First-principles data

formula & space group & case & theory & remark & static dielectric constant \\
\hline
MnSc$_2$O$_4$ & Fd-3m, cubic & - & r2SCAN+U and HSE06 & - & 14.7 \\
Nd$_2$Cu$_2$O$_5$ & Pbam, orthorhombic & - & r2SCAN and HSE06 & - & 19.8 \\
Sr4SSe3 & Cmmm & - & PBEsol & - & 11.6 \\
Ruddlesden-Popper Sr$_2$MnO$_4$ & - & - & r2SCAN+U and PBEsol+U & - & 23.0 \\
K$_2$Rb$_2$CdP$_2$ & R3m, rhombohedral & - & PBEsol & doubtful & 8.7 \\
MgBi$_2$HfO$_6$ & R3, rhombohedral & - & PBEsol & - & 39.2 \\
MoSBr & F-43m, cubic & - & r2SCAN & - & 8.2 \\
GaSb$_3$(PO$_4$)$_6$ & R3, rhombohedral & - & r2SCAN & - & 6.5 \\
CuAu-ordered InGaP$_2$ & P-4m2, tetragonal & +2.4% biaxial strain in the (001) plane, other dimensions held & PBEsol & doubtful & 15.6 \\
Ca$_6$S$_5$Se & C2/m, monoclinic & - & r2SCAN & - & 10.9 \\
C4H14N2O10Te2V2 & P-1 & - & r2SCAN+U and r2SCAN+U+rVV10 & - & 9.5 \\
AgMgGaSe$_3$ & Cm, monoclinic & - & r2SCAN and r2SCAN+rVV10 & - & 8.9 \\
NASICON LTP & - & - & r2SCAN & - & 15.1 \\
LiScAlBiO$_6$ & R3, rhombohedral & - & PBEsol & - & 15.4 \\
C$_8$H$_8$Cl$_2$CoN$_2$S$_2$ & C2/c, monoclinic & - & r2SCAN+rVV10 and HSE06 & - & 4.8 \\
AsBr2Cd3Cl & Pm & - & PBEsol & doubtful & 8.9 \\